First-principles data

| crystal | space group | case | theory | remark | result |
|---|---|---|---|---|---|
| CaYPd | I4mm | - | r2SCAN | - | energy above the convex hull 100 meV/atom; cohesion energy 3.95 eV/atom; DOS at the Fermi level 0.73 per eV per atom; band-structure Sommerfeld coefficient γ_band 5.19 mJ/(mol K²); mass density 4.77 g cm⁻³ |
| LaCoPO | P4/nmm | (100) face, 5.8 Å thick film | PBEsol+DMFT | - | Sommerfeld constant 4.044 mJ/(mol K²) |
| AgSn2As3 | Cc | - | r2SCAN+rVV10 | - | energy above the convex hull 39 meV/atom; cohesion energy 3.24 eV/atom; DOS at the Fermi level 0.015 per eV per atom; band-structure Sommerfeld coefficient γ_band 0.24 mJ/(mol K²); mass density 5.77 g cm⁻³; formation enthalpy with spin-orbit coupling -0.026 eV/atom |
| BaIrB | P4/nmm | - | r2SCAN+rVV10 | - | energy above the convex hull 23 meV/atom; cohesion energy 5.86 eV/atom; DOS at the Fermi level 0.24 per eV per atom; band-structure Sommerfeld coefficient γ_band 1.71 mJ/(mol K²); mass density 7.60 g cm⁻³; formation enthalpy with spin-orbit coupling -0.461 eV/atom |
| non-crystalline Co-B-Zr (30 at.% B and 11 at.% Zr, balance Co) | - | - | r2SCAN | a learned potential made the glass | vibrational entropy at 300 K 2.80 k_B per atom; zero-point vibrational energy 55.1 meV/atom |
| Ti3TaC4 | Pm-3m | - | r2SCAN | - | specific heat capacity at 300 K 0.381 kJ/(kg K); C_el 1.6 J/(mol K) |
| Zr3IrZnNiAl3 | P-6 | - | PBEsol+DMFT | - | Sommerfeld constant 8.289 mJ/(mol K²) |
| TiTa4 | R-3m | -2.4% biaxial strain in the (0001) plane | PBEsol+DMFT | - | Sommerfeld constant 20.405 mJ/(mol K²) |
| Pt6Ni5Al | C2/m | (100) face, 6.5 Å thick film | PBEsol+DMFT | - | Sommerfeld constant 210.7 mJ/(mol K²) |
| Cu9In4 in which Pt and Al respectively replace 4 of 36 Cu and 6 of 16 In atoms | - | - | r2SCAN | - | relative volume change upon formation from the pure elements -7.21 %; formation enthalpy ΔH_f -0.203 eV/atom; formation energy relative to competing phases 0.035 eV/atom |
| HfPd5 | Cmmm | - | r2SCAN, harmonic | - | edge wavenumber ratio ν_high/ν_low for the first gap in the r2SCAN lattice vibration spectrum (1 in the absence of a gap) 1; zero-point vibrational energy (ZPVE) from the r2SCAN meta-GGA 25.3 meV/atom; r²SCAN-calculated S_vib at 298 K 222.6 J/(mol K) |
| LuIrCoIn | Imm2 | - | PBEsol+DMFT | - | Sommerfeld constant 4.464 mJ/(mol K²) |
| Mo3CrGa2C2 | P3m1 | - | r2SCAN | - | energy above the convex hull 23 meV/atom; cohesion energy 5.30 eV/atom; DOS at the Fermi level 0.40 per eV per atom; band-structure Sommerfeld coefficient γ_band 7.52 mJ/(mol K²); mass density 8.08 g cm⁻³ |
| Pd7Pt | Fm-3m | - | r2SCAN | - | energy above the convex hull 0.0 meV/atom; cohesion energy 4.31 eV/atom; DOS at the Fermi level 1.51 per eV per atom; band-structure Sommerfeld coefficient γ_band 28.40 mJ/(mol K²); mass density 12.99 g cm⁻³; formation enthalpy with spin-orbit coupling -0.018 eV/atom |
| CoV2S6 | C2/m | cell parameters taken from MnV2S6 | PBEsol+DMFT | - | Sommerfeld constant 27.972 mJ/(mol K²) |
| bismuth niobium aluminum oxide glass (Bi0.63Nb0.25Al0.12O1.75) | - | - | r2SCAN+rVV10 | a learned potential made the glass | vibrational entropy at 300 K 3.01 k_B per atom; zero-point vibrational energy 60.2 meV/atom |
| amorphous Si78B13Al9 oxynitride with 71% N | - | - | r2SCAN+rVV10 | a learned potential made the glass | vibrational entropy at 300 K 1.29 k_B per atom; zero-point vibrational energy 112 meV/atom |
| Y2Pt5Cu2Ga | P4/mbm | - | r2SCAN | - | energy above the convex hull 32 meV/atom; cohesion energy 5.60 eV/atom; DOS at the Fermi level 0.25 per eV per atom; band-structure Sommerfeld coefficient γ_band 5.9 mJ/(mol K²); mass density 13.53 g cm⁻³; formation enthalpy with spin-orbit coupling -0.846 eV/atom |
| BaMg6Au3 | P21/m | - | r2SCAN | - | energy above the convex hull 58 meV/atom; cohesion energy 2.72 eV/atom; DOS at the Fermi level 0.43 per eV per atom; band-structure Sommerfeld coefficient γ_band 10.1 mJ/(mol K²); mass density 6.18 g cm⁻³; formation enthalpy with spin-orbit coupling -0.474 eV/atom |
| NiMnFeTe3 | P21/m | - | r2SCAN+rVV10 | - | energy above the convex hull 39 meV/atom; cohesion energy 3.74 eV/atom; DOS at the Fermi level 0.45 per eV per atom; band-structure Sommerfeld coefficient γ_band 6.30 mJ/(mol K²); mass density 6.57 g cm⁻³; formation enthalpy with spin-orbit coupling -0.269 eV/atom |
| ScTiRh6 | P4/mmm | - | r2SCAN | - | energy above the convex hull 1 meV/atom; cohesion energy 5.83 eV/atom; DOS at the Fermi level 0.91 per eV per atom; band-structure Sommerfeld coefficient γ_band 17.12 mJ/(mol K²); mass density 10.26 g cm⁻³ |
| Pd5CuZn2 | Pbam | - | r2SCAN | - | energy above the convex hull 32 meV/atom; cohesion energy 3.78 eV/atom; DOS at the Fermi level 0.40 per eV per atom; band-structure Sommerfeld coefficient γ_band 7.52 mJ/(mol K²); mass density 10.71 g cm⁻³ |
| orthorhombic SiSe2 | Ibam | - | r2SCAN+rVV10 | - | heat capacity C_v at 50 K 25.8 J/(mol K); heat capacity C_v at 100 K 41.7 J/(mol K); heat capacity C_v at 200 K 58.8 J/(mol K); heat capacity C_v at 298 K 66.0 J/(mol K); heat capacity C_v at 600 K 72.3 J/(mol K); heat capacity C_v at 1000 K 73.8 J/(mol K) |
| Zr2NbRu | P4/mmm | - | r2SCAN | - | energy above the convex hull 80 meV/atom; cohesion energy 6.31 eV/atom; DOS at the Fermi level 0.90 per eV per atom; band-structure Sommerfeld coefficient γ_band 8.52 mJ/(mol K²); mass density 8.29 g cm⁻³ |